{"formula": "Hf3N2Sn", "sg": "P63/mmc", "xc": "DFT-r2SCAN", "distance to the convex hull [meV per atom]": 52, "atomization energy per atom [eV atom⁻¹]": 6.68, "DOS at EF [per eV per atom]": 0.24, "bare Sommerfeld coefficient [mJ/(mol K²)]": 3.42, "ρ [g/cm3]": 12.71, "formation enthalpy with spin-orbit coupling [eV atom⁻¹]": -1.354}
{"formula": "Ag2Al7CaY2", "sg": "R-3m", "xc": "DFT-r2SCAN", "distance to the convex hull [meV per atom]": 0.0, "atomization energy per atom [eV atom⁻¹]": 3.90, "DOS at EF [per eV per atom]": 0.39, "bare Sommerfeld coefficient [mJ/(mol K²)]": 10.9, "ρ [g/cm3]": 4.39}
{"formula": "InMg5Y4", "sg": "C2/m", "xc": "DFT-r2SCAN", "distance to the convex hull [meV per atom]": 23, "atomization energy per atom [eV atom⁻¹]": 2.96, "DOS at EF [per eV per atom]": 0.61, "bare Sommerfeld coefficient [mJ/(mol K²)]": 14.3, "ρ [g/cm3]": 3.73}
{"formula": "Ag5GaMgZn2", "sg": "Cmc21", "xc": "DFT-r2SCAN", "distance to the convex hull [meV per atom]": 59, "atomization energy per atom [eV atom⁻¹]": 2.45, "DOS at EF [per eV per atom]": 0.29, "bare Sommerfeld coefficient [mJ/(mol K²)]": 6.21, "ρ [g/cm3]": 8.33}